First-principles data

Crystal & Symmetry & Method & Remark & E$_{mix}$ (ref. ScSe and ScN, both Fm$\bar{3}$m) [meV per atom] \\
\hline
Sc4SeN3 & Pm-3m & DFT (PBEsol) & doubtful: the cell and its end members may not have kept one structure & 431.2 \\